DFT results

[GFN1-xTB (tight binding)] orthorhombic WS2 (tungsten disulfide) (Pnma): unit cell volume = 214.4 Å³, number of atoms in the cell = 12, volume per atom = 17.87 Å³
[DFT-LDA] cubic GaHg3N (Pm-3m): unit cell volume (Z = 1) = 100.4 Å³
[r2SCAN+rVV10] cubic Ca3SbI3 (I4132): unit cell volume = 2034 Å³, number of formula units Z = 8
[GGA-PBEsol] In3GaAs2SbP (C2): unit cell volume (32 atoms) = 879.3 Å³